Au4BiCa5 (P4/mmm) by DFT-r2SCAN => average QTAIM atomic volume of Ca 14.1 Å³, average QTAIM atomic volume of Au 33.9 Å³, average QTAIM atomic volume of Bi 41.9 Å³
WMo3B4 (Amm2) by DFT-r2SCAN => average QTAIM atomic volume of W 13.1 Å³, average QTAIM atomic volume of Mo 12.4 Å³, average QTAIM atomic volume of B 8.0 Å³
GaNiRhZn (F-43m) by DFT-r2SCAN => average QTAIM atomic volume of Ni 12.0 Å³, average QTAIM atomic volume of Rh 16.5 Å³, average QTAIM atomic volume of Zn 10.6 Å³, average QTAIM atomic volume of Ga 11.5 Å³
C12H16NiS8 (P1) by r2SCAN+rVV10 => average QTAIM atomic volume of Ni 14.8 Å³, average QTAIM atomic volume of C 9.2 Å³, average QTAIM atomic volume of H 6.4 Å³, average QTAIM atomic volume of S 24.9 Å³
GeLaNi2 (Pmma) by DFT-r2SCAN => average QTAIM atomic volume of La 21.9 Å³, average QTAIM atomic volume of Ni 13.4 Å³, average QTAIM atomic volume of Ge 22.7 Å³
Ba4BiTe2Br (I4/mmm) by r2SCAN+rVV10 => average QTAIM atomic volume of Ba 30.6 Å³, average QTAIM atomic volume of Bi 62.1 Å³, average QTAIM atomic volume of Te 56.6 Å³, average QTAIM atomic volume of Br 44.4 Å³
Sc2Pd2Zn (Immm) by DFT-r2SCAN => average QTAIM atomic volume of Sc 11.8 Å³, average QTAIM atomic volume of Pd 24.4 Å³, average QTAIM atomic volume of Zn 17.5 Å³
PS12Zr7 (R-3) by DFT-r2SCAN => average QTAIM atomic volume of Zr 12.6 Å³, average QTAIM atomic volume of P 24.2 Å³, average QTAIM atomic volume of S 28.9 Å³
Co2NiSi2 (P4/mbm) by DFT-r2SCAN => average QTAIM atomic volume of Co 11.2 Å³, average QTAIM atomic volume of Ni 11.5 Å³, average QTAIM atomic volume of Si 10.0 Å³
CuGa5Zr (P4/mmm) by DFT-r2SCAN => average QTAIM atomic volume of Zr 14.9 Å³, average QTAIM atomic volume of Cu 13.3 Å³, average QTAIM atomic volume of Ga 17.7 Å³
Al4As4CdS (R3m) by DFT-r2SCAN => average QTAIM atomic volume of Cd 21.3 Å³, average QTAIM atomic volume of Al 7.3 Å³, average QTAIM atomic volume of As 38.2 Å³, average QTAIM atomic volume of S 29.3 Å³
MgNa4Ni4O10 (P1) by r2SCAN+U => average QTAIM atomic volume of Na 7.8 Å³, average QTAIM atomic volume of Mg 4.4 Å³, average QTAIM atomic volume of Ni 7.3 Å³, average QTAIM atomic volume of O 12.9 Å³
ClFSeTl4 (P21/m) by r2SCAN+rVV10 => average QTAIM atomic volume of Tl 29.9 Å³, average QTAIM atomic volume of Se 33.0 Å³, average QTAIM atomic volume of Cl 31.5 Å³, average QTAIM atomic volume of F 14.3 Å³
AuCa3Sn2 (P4/mmm) by DFT-r2SCAN => average QTAIM atomic volume of Ca 14.7 Å³, average QTAIM atomic volume of Au 33.6 Å³, average QTAIM atomic volume of Sn 40.5 Å³
B4Ir2Rh3Y2 (Fmmm) by DFT-r2SCAN => average QTAIM atomic volume of Y 14.5 Å³, average QTAIM atomic volume of Rh 16.8 Å³, average QTAIM atomic volume of Ir 17.9 Å³, average QTAIM atomic volume of B 8.5 Å³
Zr2V4Ga3N3 (C2/c) by DFT-r2SCAN => average QTAIM atomic volume of Zr 13.8 Å³, average QTAIM atomic volume of V 9.8 Å³, average QTAIM atomic volume of Ga 18.4 Å³, average QTAIM atomic volume of N 10.4 Å³